Calculations on HfSn3S8 (space group R-3m, no. 166) with PET-MAD-S 1.6 (machine-learned potential) yield a cell volume V (hexagonal axes, 36 atoms) of 848.7 Å³.

With hybrid DFT (HSE06), we obtain for AuHg2BSe2S2 (space group Pmn2_1, no. 31) a cell volume V of 361.0 Å³, a number of atoms in the cell of 16 and a volume per atom of 22.56 Å³.

Calculations on ZnSnAs2 (space group P3m1, no. 156) with DFT (PBE) yield a cell volume V of 105.0 Å³ and a number of atoms in the cell of 4.

With DFT (r2SCAN), we obtain for NaSr3CBr3 (space group I4132) a cell volume V of 1791 Å³, a number of atoms in the cell of 64 and a volume per atom of 27.98 Å³.